Calculated properties

According to HSE06 hybrid DFT, Cd1 O6 Se1 Ti1 (P312, No. 149) (using the CdTiTeO6 cell parameters) has a lowest Γ-point phonon frequency excluding acoustic modes (imaginary reported as negative) of 82.11 cm-1. At the r2SCAN meta-GGA level, F12 Hg1 Mg3 Rb2 (R-3m, No. 166) shows an average Bader volume per Rb atom of 29.1 Å^3, an average Bader volume per Mg atom of 4.4 Å^3, an average Bader volume per Hg atom of 14.4 Å^3 and an average Bader volume per F atom of 15.8 Å^3. At the r2SCAN meta-GGA level, CeSeS (Immm) shows a magnetization of 0.12 T and a spin polarization at the Fermi level of 96 %. According to r2SCAN meta-GGA, O1 Pd1 Ti3 (I4/mcm, No. 140) has an average Bader volume per Ti atom of 11.0 Å^3, an average Bader volume per Pd atom of 25.8 Å^3 and an average Bader volume per O atom of 9.7 Å^3. According to r2SCAN+rVV10, C1 N2 Tl2 (P-1, No. 2) has a vibrational Helmholtz energy A_vib at 50 K of 71 meV per atom, a vibrational Helmholtz energy A_vib at 100 K of 64 meV per atom, a vibrational Helmholtz energy A_vib at 200 K of 41 meV per atom, a vibrational Helmholtz energy A_vib at 298 K of 9 meV per atom, a vibrational Helmholtz energy A_vib at 600 K of -124 meV per atom and a vibrational Helmholtz energy A_vib at 1000 K of -354 meV per atom. According to r2SCAN+rVV10, Ag2 Au3 S3 (C2, No. 5) has a shear modulus G of 10.1 GPa, a Young's modulus of 28.1 GPa, a Poisson's ratio of 0.39, a density ρ of 8.55 g cm⁻³, a bulk modulus (K) of 35.1 GPa and a universal anisotropic index of 5.1. At the r2SCAN + SOC level, Cl1 H1 Sr1 (P4/nmm, No. 129) shows a r2SCAN+SOC band gap of 4.42 eV. According to r2SCAN+rVV10, the (122) Cs5 Pt1 Rb1 Te2 surface (Amm2, No. 38) has a γ_surf of 0.31 J/m². According to r2SCAN meta-GGA, Co1 Sc1 Te1 (F-43m, No. 216) has a Co 3d PDOS per atom integrated over occupied states of 8.2, a centre of gravity of the occupied Co 3d states with respect to the top of the valence band of -1.20 eV, a Sc 3d PDOS per atom integrated over occupied states of 2.1, a centre of gravity of the occupied Sc 3d states with respect to the top of the valence band of -2.05 eV, a Te 5s PDOS per atom integrated over occupied states of 1.6 and a centre of gravity of the occupied Te 5s states with respect to the top of the valence band of -12.75 eV. According to r2SCAN meta-GGA, Bi3 In1 O6 (R-3, No. 148) has a stiffness matrix element C11 of 115 GPa, a stiffness matrix element C12 of 43.6 GPa, a stiffness matrix element C13 of 49.6 GPa, a stiffness matrix element C33 of 108 GPa, a stiffness matrix element C44 of 31.7 GPa and a stiffness matrix element C14 of -4.4 GPa. At the EAM (force field) level, PtAuAg2 (P4mm) shows a volume per atom of 16.3 Å^3/atom. According to HSE06 + SOC, electron transport in C6 Cd2 N6 Ru1 (P-31m, No. 162) has a thermoelectric power at 900 K and a carrier density of 1e+18 cm⁻³ of -653 μV K⁻¹, a thermoelectric power at 900 K and a carrier density of 1e+19 cm⁻³ of -456 μV K⁻¹, a thermoelectric power at 900 K and a carrier density of 1e+20 cm⁻³ of -269 μV K⁻¹ and a thermoelectric power at 900 K and a carrier density of 1e+21 cm⁻³ of -134 μV K⁻¹.